DFT results

r²SCAN predicts that Sr₄NiZn₃ [Pmm2, no. 25] (remark: metallic, and in good metals electrons carry most of the heat) has a bulk/shear modulus ratio of 2.21, a longitudinal sound velocity vL of 3.19 km/s, a shear wave velocity of 1.69 km/s, a Debye velocity of 1.89 km/s, a Debye characteristic temperature of 182 K and a minimum lattice contribution to the thermal conductivity of 0.38 W m-1 K-1.